Computed values

## GaAl₂NP₂ (P3m1, No. 156), -2.25% (0001) biaxial strain
PET-MAD-S 1.6 (machine-learned potential) results
V/N: 16.3 Å³ per atom

## Pr₂O₃ (praseodymium sesquioxide) (P3̄m1, No. 164)
LAK results
net spin moment: 0.80 μ_B/atom

## LuBrF₂ (Pmmn, No. 59)
HSE06+D3 results
V/N: 18.2 Å³ per atom

## HfSnTe₄ (Cmc2₁, No. 36)
r²SCAN+rVV10 results
density: 7.05 g/cc
decomposition energy (negative if stable): 22 meV atom⁻¹
cohesive energy (E_coh): 3.93 eV atom⁻¹

## KSrWMoO₆ (F4̄3m, No. 216)
r²SCAN+U results
V/N: 12.8 Å³ per atom

## CdI2-type germanium diselenide, at the lattice parameters of SnSe₂
vdW-DF-C09 results
lowest zone-centre optic mode frequency (negative when imaginary): 111.6 cm-1

## BeHF (C2/m)
r²SCAN+rVV10 results
calculated band gap of the free-standing monolayer: 6.22 eV

## α-bismuth(III) selenide
rev-vdW-DF2 results
net spin moment: 0.00 μ_B/atom